Calculated properties

formula & space group & method & remark & result \\
\hline
fcc La & Fm-3m & DFT (PBE) & - & unit-cell volume 146.3 Å³; number of atoms in the cell 4 \\
Sn4Ge10SiC & Pm & AM05 & - & unit-cell volume 388.1 Å³; number of formula units Z 1 \\
HfMoRu2N2 & P4mm & DFT-LDA & - & unit-cell volume (6 atoms) 72.60 Å³ \\
tetragonal HfPt$_4$ & I4/m & r2SCAN meta-GGA & - & unit-cell volume 161.2 Å³; number of atoms in the cell 10 \\
orthorhombic AuAlO$_2$ & Pna2$_1$ & optPBE-vdW & - & unit-cell volume (Z = 4) 227.7 Å³; volume per atom 14.23 Å³ \\
β-cristobalite silicon(IV) oxide & I$\bar{4}$2d & PET-OMat-S (machine-learned potential) & - & unit-cell volume (12 atoms) 186.9 Å³; volume per atom 15.58 Å³ \\
monoclinic ordered Sc$_{0.5}$In$_{0.5}$N & C2/m & PET-OMat-S (machine-learned potential) & - & unit-cell volume 196.7 Å³; number of atoms in the cell 16 \\
ZrRuN2 & P-3m1 & MACE-MPA-0 (machine-learned potential) & doubtful: it relaxed to a cell whose proportions differ from the given one's by over 8% & unit-cell volume (4 atoms) 45.46 Å³ \\
orthorhombic In$_2$Ga$_2$TeS$_3$ & Fmm2 & DFT (PBEsol) & - & unit-cell volume 772.4 Å³; number of formula units Z 4 \\
tetragonal Cs$_2$NaLiSe$_2$ & P$\bar{4}$m2 & DFT-LDA & - & unit-cell volume 173.4 Å³; number of formula units Z 1 \\
Nb2Cr & I4/mcm & r2SCAN+rVV10 & - & unit-cell volume 195.7 Å³; number of atoms in the cell 12 \\
MgCd3S3Se & Pmm2 & HSE06 hybrid DFT & - & unit-cell volume (8 atoms) 162.9 Å³ \\
hexagonal AlMoO$_3$ & P6$_3$/mmc & r2SCAN+U & - & unit-cell volume 105.7 Å³; number of formula units Z 2 \\
monoclinic In$_2$Ga$_2$ZnCuO$_8$ & Pm & r2SCAN meta-GGA & - & unit-cell volume (Z = 1) 163.5 Å³ \\
tetragonal CaPbHf$_2$O$_6$ & I$\bar{4}$2m & SevenNet-l3i5+D3(BJ) (machine-learned potential) & - & unit-cell volume 267.7 Å³; number of formula units Z 2 \\
monoclinic Cs$_2$SnS$_2$ & C2/m & r2SCAN meta-GGA & - & unit-cell volume 841.6 Å³; number of formula units Z 4 \\